Simulation summary

| Crystal | Space group | Theory | Remark | Result |
|---|---|---|---|---|
| CdIn4As4S | R3m, No. 160 | HSE06 + SOC | - | 300 K conductivity-to-relaxation-time ratio (undoped) 0.00050 ×10¹⁸ per Ω m s; 600 K conductivity-to-relaxation-time ratio (undoped) 0.054 ×10¹⁸ per Ω m s; 900 K conductivity-to-relaxation-time ratio (undoped) 0.32 ×10¹⁸ per Ω m s |
| Rh2Se3 | Pbcn, No. 60 | r²SCAN + SOC | The undoped crystal's own electrons and holes change the coefficient by 10 μV/K or more up to 10²⁰ per cm³ at 300 K, up to 10²⁰ at 600 K and up to 10²¹ at 900 K, and the second set's often at heavier doping and lower temperature too. Those values, of which some even have their sign reversed, hang on the overlap, and on giving electrons and holes the same relaxation time. r2SCAN can close a real gap. HSE06 gives these bands a gap of 0.20 eV | ratio of c-axis electrical conductivity to relaxation time at 300 K without doping 9.9 ×10¹⁸ per Ω m s; ratio of c-axis electrical conductivity to relaxation time at 600 K without doping 14 ×10¹⁸ per Ω m s; ratio of c-axis electrical conductivity to relaxation time at 900 K without doping 19 ×10¹⁸ per Ω m s |
| K2Cu2ThS4 | C2/m, No. 12 | HSE06 + SOC | - | 900 K conductivity-to-relaxation-time ratio (undoped) 5.4e-05 ×10¹⁸ per Ω m s |
| rhombohedral Sb2Se3 | - | r²SCAN + SOC | The undoped crystal's own electrons and holes change the coefficient by 10 μV/K or more up to 10¹⁸ per cm³ at 300 K, up to 10¹⁹ at 600 K and up to 10²⁰ at 900 K, and the second set's often at heavier doping and lower temperature too. Those values hang on the gap, and on giving electrons and holes the same relaxation time. r2SCAN usually makes a gap too narrow. HSE06 gives these bands a gap of 0.19 eV | conductivity-to-relaxation-time ratio (undoped, a direction, 300 K) 0.11 ×10¹⁸ per Ω m s; conductivity-to-relaxation-time ratio (undoped, a direction, 600 K) 0.74 ×10¹⁸ per Ω m s; conductivity-to-relaxation-time ratio (undoped, a direction, 900 K) 2.3 ×10¹⁸ per Ω m s; ratio of c-axis electrical conductivity to relaxation time at 300 K without doping 0.086 ×10¹⁸ per Ω m s; ratio of c-axis electrical conductivity to relaxation time at 600 K without doping 0.42 ×10¹⁸ per Ω m s; ratio of c-axis electrical conductivity to relaxation time at 900 K without doping 1.1 ×10¹⁸ per Ω m s |
| YSc5N6 | C2/m, No. 12 | HSE06 + SOC | - | σ/τ (undoped, best-conducting axis, 600 K) 0.00089 ×10¹⁸ per Ω m s; σ/τ (undoped, best-conducting axis, 900 K) 0.036 ×10¹⁸ per Ω m s; σ_2/τ (undoped, 600 K) 0.00089 ×10¹⁸ per Ω m s; σ_2/τ (undoped, 900 K) 0.036 ×10¹⁸ per Ω m s; σ/τ (no doping, third principal direction, T = 600 K) 0.00088 ×10¹⁸ per Ω m s; σ/τ (no doping, third principal direction, T = 900 K) 0.036 ×10¹⁸ per Ω m s |
| Ag2Ga2TeS3 | C2 | r²SCAN + SOC | - | 900 K conductivity-to-relaxation-time ratio (undoped) 0.0026 ×10¹⁸ per Ω m s |
| ordered Cd0.5Zn0.5Se0.5S0.5 | R3m, No. 160 | HSE06 + SOC | - | conductivity-to-relaxation-time ratio (undoped, a direction, 900 K) 0.00042 ×10¹⁸ per Ω m s; ratio of c-axis electrical conductivity to relaxation time at 900 K without doping 0.00033 ×10¹⁸ per Ω m s |
| BaYAgSe3 | Cmcm, No. 63 | HSE06 + SOC | - | conductivity-to-relaxation-time ratio (undoped, a direction, 900 K) 2.9e-05 ×10¹⁸ per Ω m s; intrinsic σ/τ along b at 900 K 1.4e-05 ×10¹⁸ per Ω m s; ratio of c-axis electrical conductivity to relaxation time at 900 K without doping 1.5e-05 ×10¹⁸ per Ω m s |
| Sr3TeS2 | P-3m1, No. 164 | r²SCAN + SOC | - | conductivity-to-relaxation-time ratio (undoped, a direction, 900 K) 0.00024 ×10¹⁸ per Ω m s; ratio of c-axis electrical conductivity to relaxation time at 900 K without doping 0.00015 ×10¹⁸ per Ω m s |
| Li2PtH2 | Immm, No. 71 | HSE06 + SOC | - | ratio of c-axis electrical conductivity to relaxation time at 300 K without doping 23 ×10¹⁸ per Ω m s; ratio of c-axis electrical conductivity to relaxation time at 600 K without doping 23 ×10¹⁸ per Ω m s; ratio of c-axis electrical conductivity to relaxation time at 900 K without doping 22 ×10¹⁸ per Ω m s |
| CuSnSbSe3 | P21/m, No. 11 | HSE06 + SOC | - | σ/τ (no doping, third principal direction, T = 300 K) 6.1e-06 ×10¹⁸ per Ω m s; σ/τ (no doping, third principal direction, T = 600 K) 0.0098 ×10¹⁸ per Ω m s; σ/τ (no doping, third principal direction, T = 900 K) 0.14 ×10¹⁸ per Ω m s |
| Bi4O4Se3 | Amm2, No. 38 | HSE06 + SOC | - | conductivity-to-relaxation-time ratio (undoped, a direction, 600 K) 0.0055 ×10¹⁸ per Ω m s; conductivity-to-relaxation-time ratio (undoped, a direction, 900 K) 0.090 ×10¹⁸ per Ω m s; intrinsic σ/τ along b at 600 K 0.012 ×10¹⁸ per Ω m s; intrinsic σ/τ along b at 900 K 0.21 ×10¹⁸ per Ω m s; ratio of c-axis electrical conductivity to relaxation time at 600 K without doping 0.0026 ×10¹⁸ per Ω m s; ratio of c-axis electrical conductivity to relaxation time at 900 K without doping 0.037 ×10¹⁸ per Ω m s |
| MgHg2Cd2Se5 | I-4m2 | r²SCAN + SOC | The undoped crystal's own electrons and holes change the coefficient by 10 μV/K or more up to 10¹⁸ per cm³ at 600 K and up to 10¹⁹ at 900 K, and the second set's often at heavier doping and lower temperature too. Those values, of which some even have their sign reversed, hang on the gap, and on giving electrons and holes the same relaxation time. r2SCAN usually makes a gap too narrow. HSE06 gives these bands a gap of 0.87 eV | conductivity-to-relaxation-time ratio (undoped, a direction, 300 K) 0.00021 ×10¹⁸ per Ω m s; conductivity-to-relaxation-time ratio (undoped, a direction, 600 K) 0.050 ×10¹⁸ per Ω m s; conductivity-to-relaxation-time ratio (undoped, a direction, 900 K) 0.37 ×10¹⁸ per Ω m s; ratio of c-axis electrical conductivity to relaxation time at 300 K without doping 0.00016 ×10¹⁸ per Ω m s; ratio of c-axis electrical conductivity to relaxation time at 600 K without doping 0.038 ×10¹⁸ per Ω m s; ratio of c-axis electrical conductivity to relaxation time at 900 K without doping 0.27 ×10¹⁸ per Ω m s |
| Y4SnTe4 | C2/m, No. 12 | HSE06 + SOC | - | 300 K conductivity-to-relaxation-time ratio (undoped) 15 ×10¹⁸ per Ω m s; 600 K conductivity-to-relaxation-time ratio (undoped) 17 ×10¹⁸ per Ω m s; 900 K conductivity-to-relaxation-time ratio (undoped) 21 ×10¹⁸ per Ω m s |